At the HSE level, Bi3InO7 [C2221] shows a calculated band gap of 0.37 eV.
According to DD-PBE0+SOC, CuH4WNS4 [I-4] has a calculated smallest direct gap of 3.163 eV.
At the r2SCAN, from the optical spectrum level, Sc4CO3 [No. 166] shows a plasma energy of the free electrons of 4.28 eV.
At the r²SCAN level, Y2Cu2In [P4/mbm] shows a resistivity at 300 K (a) of 56 μΩ cm and a resistivity at 300 K (c) of 30 μΩ cm.
According to r²SCAN, TlPbSbO6 [No. 149] has a formation energy of -1.10 eV per atom.
According to r2SCAN + SOC, holes in TlInS2 [No. 166] (remark: The undoped crystal's own electrons and holes change the coefficient by 10 μV/K or more up to 10¹⁸ per cm³ at 900 K, and the second set's often at heavier doping and lower temperature too. Those values hang on the gap, and on giving electrons and holes the same relaxation time. r2SCAN usually makes a gap too narrow. HSE06 gives these bands a gap of 1.21 eV) has a highest power factor over relaxation time (with a coefficient of at least 100 microvolt per K, 900 K) of 31 ×10¹⁰ W/(m K² s).
At the r²SCAN level, SrCoRhP2 [No. 119] shows a shear modulus of 43.6 GPa, a Young's modulus of 112 GPa, a Poisson ratio of 0.28, a density of 5.83 g/cm³, a hydrostatic bulk modulus of 82.7 GPa and a universal anisotropy index of 0.65.
According to r2SCAN+rVV10, AgCuSF6 [P1] has a formation energy of -1.61 eV per atom.